Computed values

* VMo2S5Se (space group P3m1), on the lattice of WMo2S5Se: r2SCAN calculated band-gap energy 0.00 eV